Calculated properties

With the Boltzmann equation for a metal (r2SCAN, scaled by Ziman's formula, with PBEsol's spin-orbit correction), we obtain for Ca2Lu3N4 (space group R-3m) (spin-orbit: if heavy) an electron-phonon resistivity at 77 K in the Ziman approximation of 0.66 μΩ cm.